First-principles data

trigonal As$_{2}$Sn$_{2}$Te$_{5}$ (P$\bar{3}$m1), (0001) plane strained biaxially by +2%, remaining dimensions unchanged by SCAN => calculated band gap 0.2 eV